DFT results

| Compound | Space group | Method | Result |
|---|---|---|---|
| Ge2NBr | Pmn21 | rev-vdW-DF2 | unit cell volume (Z = 2) 154.7 Å³; volume per atom 19.34 Å³ |
| Na3LiC4N4 | Pm | PBEsol | unit cell volume (12 atoms) 287.8 Å³; volume per atom 23.98 Å³ |
| Na4SnP2 | R-3m | PBEsol | unit cell volume (hexagonal axes, 21 atoms) 544.6 Å³ |
| α-zinc thioaluminate | - | SevenNet-0 (machine-learned potential) | unit cell volume (Z = 8) 1028 Å³ |
| BaSrZr2O6 | Fm-3m | SevenNet-0 (machine-learned potential) | unit cell volume 604.2 Å³; number of formula units Z 4 |
| orthorhombic SrZn12 | Ima2, orthorhombic | r2SCAN | unit cell volume 867.9 Å³; number of atoms in the cell 52 |
| orthorhombic ZrMnSi | Pnma, orthorhombic | r2SCAN | unit cell volume 194.8 Å³; number of formula units Z 4 |
| monoclinic ScSb3Se4Te2 | Cm, monoclinic | PET-OMat-S+D3(BJ) (machine-learned potential) | unit cell volume (Z = 2) 553.7 Å³; volume per atom 27.69 Å³ |